{"compound": "amorphous SiO2-Ta2O5 (molar ratio 87:13)", "method": "HSE06", "remark": "a learned potential made the glass", "theoretical E_g including tail states [eV]": 5.429}
{"compound": "amorphous Al2O3–Ta2O5–SiO2–SrO (42.7 mol% Al2O3, 28.2 mol% Ta2O5, 17.1 mol% SiO2, 12 mol% SrO)", "method": "HSE06", "remark": "a learned potential made the glass", "theoretical E_g including tail states [eV]": 4.929}
{"compound": "amorphous SiO2-Sc2O3-TiO2 (molar ratio 83.6:5.8:10.6)", "method": "r²SCAN", "remark": "a learned potential made the glass", "theoretical E_g including tail states [eV]": 3.635}
{"compound": "amorphous Si0.51Mg0.42Ti0.07O1.38N0.14", "method": "HSE06", "remark": "a learned potential made the glass", "theoretical E_g including tail states [eV]": 4.075}